1. PtS2 on WSi2N4: HSE06 with r2SCAN's spin-orbit shift calculated band gap of WSi₂N₄ 2.73 eV, calculated band gap of PtS₂ 2.62 eV
2. GeSe on WSi2N4: HSE06 with r2SCAN's spin-orbit shift calculated band gap of WSi₂N₄ 2.73 eV, calculated band gap of GeSe 1.82 eV
3. 1L-SnS/1L-InSe: HSE06 with r2SCAN's spin-orbit shift calculated band gap of InSe 2.39 eV, calculated band gap of SnS 2.13 eV
4. 1L-WS₂/1L-WSeTe: HSE06 with r2SCAN's spin-orbit shift calculated band gap of WSeTe 1.493 eV, calculated band gap of WS₂ 2.044 eV
5. 1L-ZrS₂/1L-MoSe₂: HSE06 with r2SCAN's spin-orbit shift calculated band gap of MoSe₂ 1.79 eV, calculated band gap of ZrS₂ 1.98 eV
6. 1L-MgBr₂/1L-BiOI: HSE06 with r2SCAN's spin-orbit shift calculated band gap of BiOI 2.01 eV, calculated band gap of MgBr₂ 5.90 eV
7. 1L-MgAl₂S₄/1L-In2Se3-tet: HSE06 with r2SCAN's spin-orbit shift calculated band gap of In₂Se₃-tet 1.50 eV, calculated band gap of MgAl₂S₄ 3.02 eV
8. HfSSe on MoSe2: HSE06 with r2SCAN's spin-orbit shift calculated band gap of MoSe₂ 1.79 eV, calculated band gap of HfSSe 1.41 eV
9. 1L-SiH/1L-WSi₂N₄: HSE06 with r2SCAN's spin-orbit shift calculated band gap of WSi₂N₄ 2.730 eV, calculated band gap of SiH 2.907 eV
10. 1L-Sb₂Te₃/1L-InSe: HSE06 with r2SCAN's spin-orbit shift calculated band gap of InSe 2.39 eV, calculated band gap of Sb₂Te₃ 0.718 eV
11. 1L-BN/1L-MoSeTe: HSE06 with r2SCAN's spin-orbit shift calculated band gap of MoSeTe 1.59 eV, calculated band gap of BN 5.65 eV
12. 1L-ZrSeS/1L-MoTeSe: HSE06 with r2SCAN's spin-orbit shift calculated band gap of MoTeSe 1.592 eV, calculated band gap of ZrSeS 1.376 eV
13. 1L-WS₂/1L-PtSSe: HSE06 with r2SCAN's spin-orbit shift calculated band gap of PtSSe 2.11 eV, calculated band gap of WS₂ 2.04 eV
14. CdBr2 on ZrSeS: HSE06 with r2SCAN's spin-orbit shift calculated band gap of ZrSeS 1.38 eV, calculated band gap of CdBr₂ 4.38 eV
15. 1L-BiTeCl/1L-PdS₂: HSE06 with r2SCAN's spin-orbit shift calculated band gap of PdS₂ 2.21 eV, calculated band gap of BiTeCl 1.54 eV
16. CH on ZrS2: HSE06 with r2SCAN's spin-orbit shift (remark: unreliable, as it has next to no gap) calculated band gap of ZrS₂ 1.98 eV, calculated band gap of CH 4.32 eV
17. 1L-MoₓW₁₋ₓS₂ (x = 0.5)/1L-HfSe₂: HSE06 with r2SCAN's spin-orbit shift calculated band gap of HfSe₂ 1.13 eV, calculated band gap of Mo₀.₅W₀.₅S₂ 2.05 eV
18. 1L-MoSSe/1L-ZrS₂: HSE06 with r2SCAN's spin-orbit shift calculated band gap of ZrS₂ 1.981 eV, calculated band gap of MoSSe 1.938 eV
19. 1L-InOBr/1L-In2Se3-oct: HSE06 with r2SCAN's spin-orbit shift calculated band gap of In₂Se₃-oct 1.50 eV, calculated band gap of InOBr 3.65 eV